Calculated properties

PET-MAD-S 1.6 (machine-learned potential) run on Pt6InBi [P4/mmm] finished: volume of the unit cell = 135.5 Å³, number of atoms in the cell = 8, volume per atom = 16.94 Å³
r²SCAN run on PdLaCsO₃ [C2/m, #12] finished: unit cell volume = 432.7 Å³, number of formula units Z = 4, volume per atom = 18.03 Å³
r²SCAN run on AuPt₄U [F-43m, #216] finished: unit cell volume (Z = 4) = 428.6 Å³
GGA-PBEsol run on Ba2ZrFeO6 [Fm-3m] (remark: doubtful) finished: unit cell volume (Z = 4) = 508.2 Å³
LAK run on PtPdNi2Si2 [P4mm] finished: unit-cell volume (6 atoms) = 78.44 Å³, volume per atom = 13.07 Å³
LDA run on PtLi₄O₄ [I4/m, #87] (remark: doubtful: it relaxed to a cell whose proportions differ from the given one's by over 8%) finished: cell volume (18 atoms) = 162.7 Å³
r²SCAN run on Y2Pt4In3Si [P-4m2] finished: cell volume V = 204.9 Å³, number of atoms in the cell = 10
GGA-PBEsol run on InHgCsCl₆ [P312, #149] finished: unit cell volume (9 atoms) = 302.6 Å³